First-principles data

[r2SCAN] ScCo₂GaC [Cmcm, no. 63]: ⟨V_Bader⟩(Sc) = 10.4 Å³, ⟨V_Bader⟩(Co) = 12.8 Å³, ⟨V_Bader⟩(Ga) = 14.3 Å³, ⟨V_Bader⟩(C) = 12.7 Å³
[r2SCAN+rVV10] Fr₂TlInBr₆ [Fm3̄m, no. 225]: ⟨V_Bader⟩(Fr) = 47.4 Å³, ⟨V_Bader⟩(Tl) = 28.4 Å³, ⟨V_Bader⟩(In) = 15.0 Å³, ⟨V_Bader⟩(Br) = 40.5 Å³
[r2SCAN] TiTaMoCo [F4̄3m, no. 216]: ⟨V_Bader⟩(Ti) = 9.8 Å³, ⟨V_Bader⟩(Ta) = 15.6 Å³, ⟨V_Bader⟩(Mo) = 19.0 Å³, ⟨V_Bader⟩(Co) = 15.3 Å³
[r2SCAN] ScHfCu₂ [Fm3̄m, no. 225]: ⟨V_Bader⟩(Sc) = 10.9 Å³, ⟨V_Bader⟩(Hf) = 16.1 Å³, ⟨V_Bader⟩(Cu) = 20.1 Å³
[r2SCAN+rVV10] RbLuCdSe₃ [Cmcm, no. 63]: ⟨V_Bader⟩(Rb) = 28.3 Å³, ⟨V_Bader⟩(Lu) = 14.8 Å³, ⟨V_Bader⟩(Cd) = 19.5 Å³, ⟨V_Bader⟩(Se) = 36.4 Å³
[r2SCAN] Sc₃Se₂ [Pnma, no. 62]: ⟨V_Bader⟩(Sc) = 14.2 Å³, ⟨V_Bader⟩(Se) = 28.6 Å³
[r2SCAN+rVV10] RbSrBr3 [R-3]: ⟨V_Bader⟩(Rb) = 29.3 Å³, ⟨V_Bader⟩(Sr) = 19.8 Å³, ⟨V_Bader⟩(Br) = 46.8 Å³
[r2SCAN+U] Rb₃CoO₃ [P6₃/m, no. 176]: ⟨V_Bader⟩(Rb) = 26.9 Å³, ⟨V_Bader⟩(Co) = 14.6 Å³, ⟨V_Bader⟩(O) = 19.1 Å³